| Formula | Symmetry | Case | Functional | Remark | Result | measured |
|---|---|---|---|---|---|---|
| YFeNi4 | Cmmm | - | r2SCAN meta-GGA | - | electric field gradient V<sub>zz</sub> at Y 6.73 ×10²¹ V/m²; EFG asymmetry parameter η at the Y site 0.28; electric field gradient V<sub>zz</sub> at Fe 5.65 ×10²¹ V/m²; EFG asymmetry parameter η at the Fe site 0.61 | - |
| ScAgO | No. 129 | - | MACE-MPA-0 (machine-learned potential) | - | min. optical phonon freq. at Γ (imag. as negative) 69.31 cm-1 | - |
| Ga<sub>2</sub>Se<sub>2</sub>Te | No. 109 | +0.75% (001) biaxial strain | SOGGA | - | directional harmonic mean hole mass ⟨1/m<sub>h</sub>*⟩⁻¹ 0.368 m_e; strain energy per atom 0.455 meV per atom; mean in-plane stress (negative in compression) 0.451 GPa | - |
| Hf2Ir | Pnma | (201) surface | r2SCAN meta-GGA | - | E<sub>surf</sub> 2.18 J/m2 | - |
| MgAg<sub>2</sub>In | No. 225 | neutral In vacancy defect (VIn), In-rich conditions | r2SCAN meta-GGA | ends as Ag on In's site beside a vacancy of Ag | ΔE<sub>f</sub> without atomic relaxation 1.21 eV; change in net magnetic moment 0.0 μB | - |
| Zn<sub>2</sub>Hg<sub>4</sub>STe<sub>5</sub> | No. 156 | - | AM05 | - | calculated energy gap 0.00 eV | - |
| CaPt<sub>2</sub>Al<sub>2</sub> | No. 129 | - | r2SCAN meta-GGA | - | elastic modulus c<sub>11</sub> 140 GPa; elastic modulus c<sub>12</sub> 96.7 GPa; elastic modulus c<sub>13</sub> 112 GPa; elastic modulus c<sub>33</sub> 155 GPa; elastic modulus c<sub>44</sub> 45.8 GPa; elastic modulus c<sub>66</sub> 41.1 GPa | - |
| wurtzite-derived Mg<sub>2</sub>PN<sub>3</sub> | - | - | r²SCAN+rVV10 | - | density ρ 3.14 g/cm³; energy above the convex hull of competing phases -247 meV per atom; atomisation energy per atom 4.77 eV atom⁻¹ | - |
| CaNiCuGa | No. 160 | - | r2SCAN meta-GGA | - | Ni quadrupolar coupling constant C<sub>Q</sub> (absolute value) 16.2 MHz; frequency of the uppermost Ni NQR line 8.08 MHz; electric field gradient V<sub>zz</sub> at Cu 6.90 ×10²¹ V/m²; EFG asymmetry parameter η at the Cu site 0.00; Cu quadrupolar coupling constant C<sub>Q</sub> (absolute value) 36.7 MHz; frequency of the uppermost Cu NQR line 18.3 MHz | - |
| La<sub>2</sub>Pd<sub>2</sub>Ge | No. 71 | - | OFR2 | - | density of electronic states g(E) within roughly 0.2 eV on either side of the Fermi level 0.352 states/eV per atom | - |
| Zr<sub>4</sub>AuC<sub>3</sub> | No. 194 | - | r2SCAN meta-GGA | - | average volume per atom 15.1 Å³/atom | - |
| In<sub>3</sub>GaSnSb<sub>2</sub>Te | No. 8 | neutral Te vacancy defect (VTe), Te-rich conditions | r²SCAN+rVV10 | - | E<sub>f</sub> 2.56 eV | - |
| CdCo<sub>2</sub>P<sub>2</sub> | No. 139 | +0.75% (100) biaxial strain | r²SCAN+SOC | - | average volume per atom 13.3 Å³/atom | - |
| platinum(IV) sulfide (PtS<sub>2</sub>) | No. 186 | - | r²SCAN+rVV10 | - | energy above the ground-state hull 0.0 meV per atom; atomisation energy per atom 4.53 eV atom⁻¹; density ρ 7.43 g/cm³; DFT+SOC formation energy -0.444 eV atom⁻¹ | PtS2 (CdI2 type, P-3m1): formation enthalpy = -26.7 kcal/mol, or -0.386 eV/atom (298 K); PtS2 (P-3m1): cohesive energy = 4.25 eV per atom (heats of formation); PtS2 (hexagonal, P-3m1): density = 7.66 g/cm³ (powder) |
| MgZn<sub>3</sub>Se<sub>4</sub> | No. 121 | - | r2SCAN meta-GGA | - | clamped-ion permittivity ε<sub>∞</sub> computed with the r2SCAN functional 5.76 | - |
| Y<sub>3</sub>ScCu<sub>4</sub> | No. 123 | - | r2SCAN meta-GGA | - | G-modulus 38.7 GPa; modulus of elasticity 99.8 GPa; Poisson's ratio 0.29; density ρ 5.94 g/cm³; bulk modulus B 78.8 GPa; elastic anisotropy (universal index) 0.01 | - |
| Cs<sub>5</sub>Rb<sub>3</sub>Te<sub>4</sub> | No. 6 | - | DFT (PBEsol) | - | average volume per atom 48.3 Å³/atom | - |
| V<sub>7</sub>Ru | No. 229 | - | r2SCAN meta-GGA | - | ħω_p 5.88 eV; root-mean-square Fermi velocity 3.77 ×10⁵ m/s; interconnect figure of merit ρλ 5.91 ×10⁻¹⁶ Ω m²; spin polarisation of the current -8 % | - |
| AuSbTe | C2/c | at 600 K | r²SCAN+rVV10 | - | lattice thermal conductivity κ<sub>L</sub> 1.1 W/(m·K); isotopically pure κ<sub>ph</sub> 1.1 W/(m·K); κ<sub>lat</sub> (grain size 100 nm) 0.88 W/(m·K); thermal diffusivity due to phonons 0.75 mm²/s; isochoric volumetric heat capacity 1.51 MJ/(m³ K); heat-capacity-weighted anharmonic linewidth-to-frequency ratio in percent 3.0 | - |
| Ti2Mo3Si4 | Pnma | - | r2SCAN meta-GGA | - | average volume per atom 14.6 Å³/atom | - |
| Ga2SnI6 | R3 | - | r²SCAN+rVV10 | - | energy above the ground-state hull 0.0 meV per atom; atomisation energy per atom 2.56 eV atom⁻¹; density ρ 4.72 g/cm³; DFT+SOC formation energy -0.516 eV atom⁻¹ | - |
| SiTeS | No. 14 | electrons | HSE06 + SOC | - | Seebeck coefficient α for a doping density of 1e+18/cm³ at 600 K -661 uV/K; Seebeck coefficient α for a doping density of 1e+19/cm³ at 600 K -462 uV/K; Seebeck coefficient α for a doping density of 1e+20/cm³ at 600 K -266 uV/K; Seebeck coefficient α for a doping density of 1e+21/cm³ at 600 K -91 uV/K | - |
| Sr<sub>5</sub>La<sub>5</sub>CuNi<sub>4</sub>O<sub>20</sub> | No. 1 | - | r²SCAN+U shifted to the HSE06 gap | - | refractive index extrapolated to infinite wavelength 3.92; ε<sub>∞</sub> 15.4; real part of the complex refractive index at 589 nm 1.65; Δn (long-wavelength limit) 2.082; 589 nm birefringence 1.803; direct-transition absorption onset at α = 1 × 10⁴ cm⁻¹ 0.67 eV | - |
| Cd<sub>4</sub>ZnO<sub>5</sub> | No. 160 | (11-20) surface, top layer Cd<sub>4</sub>ZnO<sub>5</sub>, then Cd<sub>4</sub>ZnO<sub>5</sub>, from the bulk band edges | HSE06 hybrid DFT | - | surface electron affinity (EA) 5.28 eV | - |
| BiGeSbO6 | P-31c | - | r2SCAN meta-GGA | - | electron Fröhlich parameter α<sub>e</sub> 1.89; polaronic binding energy of a conduction electron 110 meV; effective mass of the electron polaron 0.62 m_e; dimensionless Fröhlich hole–phonon coupling constant 2.29; hole-polaron binding energy E<sub>b</sub> 134 meV; polaron effective mass m<sub>p</sub>* (holes) 1.0 m_e | - |
| CsCdAuS<sub>2</sub> | No. 67 | - | r²SCAN+rVV10 | - | average vibrational frequency of the cesium atoms 53 cm-1; average vibrational frequency of the cadmium atoms 95 cm-1; average vibrational frequency of the gold atoms 71 cm-1; average vibrational frequency of the sulfur atoms 236 cm-1 | - |
| BaGeF6 | R-3m | Cr on Ge's site | r²SCAN with HSE06 band edges | Its formation energy is below zero at every Fermi level, so either the crystal takes up this defect in bulk, or a competing phase that would limit it isn't listed | E(-/3-) - E<sub>VBM</sub> 7.91 eV; E<sub>CBM</sub> - E(-/3-) 0.65 eV | - |
| magnesium chromate(VI) (MgCrO<sub>4</sub>) | No. 12 | holes | HSE06 + SOC | The holes are so heavy that they may hop rather than move in bands, which the calculation assumes | peak relaxation-time-normalized power factor at room temperature 12 ×10¹⁰ W/(m K² s); peak relaxation-time-normalized power factor at 600 K 14 ×10¹⁰ W/(m K² s); peak relaxation-time-normalized power factor at 900 K 14 ×10¹⁰ W/(m K² s) | - |
| Ba<sub>2</sub>Au<sub>4</sub>AlGe<sub>3</sub> | No. 115 | - | r2SCAN meta-GGA | - | imaginary part of the interband dielectric function at 3 eV 11; imaginary part of the interband dielectric function at 5 eV 6.6 | - |
| magnesium metavanadate (MgV<sub>2</sub>O<sub>6</sub>) | No. 15 | - | r2SCAN meta-GGA | - | unit-cell edge length a 10.01 angstrom; unit-cell parameter b 8.971 angstrom; c-axis length 5.790 angstrom | - |
| SrHfCu<sub>4</sub>Al<sub>2</sub> | No. 187 | - | r2SCAN meta-GGA | - | density of electronic states g(E) within roughly 0.2 eV on either side of the Fermi level 0.462 states/eV per atom | - |
| Pt<sub>3</sub>Ni<sub>2</sub>Cd | No. 123 | - | r2SCAN meta-GGA | doubtful | average volume per atom 14.4 Å³/atom | - |